formula	space group	case	method	remark	result
film of VN(100) [Fm-3m] on MgTe(10-10) [P63mc]	-	-	r2SCAN+rVV10	-	shortest nearest-neighbour distance across the interface 2.13 Å; interface dipole barrier -1.19 eV
Pd15CuBi4	P4/mmm, no. 123	-	r2SCAN meta-GGA	-	density of states at the Fermi level 0.34 per eV per atom
TaVO5	Pnma	(101) surface, ending in half a plane of O over Ta, from the bulk band edges	HSE06 hybrid DFT	-	surface electron affinity 6.4 eV
GdMnGe2O7	Cmme, no. 67	-	r2SCAN+U	-	calculated energy gap 2.1 eV
R-3m NaTlO2(10-14) on Fd-3m Si(111)	-	-	r2SCAN+rVV10 with HSE06 band edges	-	VBM of NaTlO2 relative to Si -1.88 eV; CBM of NaTlO2 relative to Si -1.17 eV
NaIO2F2	Cmcm, no. 63	-	r2SCAN meta-GGA	-	principal EFG component Vzz at the Na site -0.94 ×10²¹ V/m²; EFG asymmetry (Na) 0.70; size of the Na NMR quadrupolar coupling CQ 2.37 MHz; frequency of the uppermost Na NQR line 1.28 MHz; principal EFG component Vzz at the I site -71.0 ×10²¹ V/m²; EFG asymmetry (I) 0.83
melt-quenched amorphous Al0.38Zr0.24Ta0.21Nb0.17O2	-	-	r2SCAN+rVV10	a learned potential made the glass	average Z*(Al) 3.12 e; average Z*(Nb) 5.69 e; average Z*(O) -2.30 e; average Z*(Ta) 5.93 e; average Z*(Zr) 5.12 e
Y6SbAs2S3	C2/m, no. 12	-	r2SCAN meta-GGA	-	distance between the nearest yttrium and sulfur atoms 2.78 Å; distance between the nearest yttrium and arsenic atoms 2.85 Å; distance between the nearest yttrium and antimony atoms 2.98 Å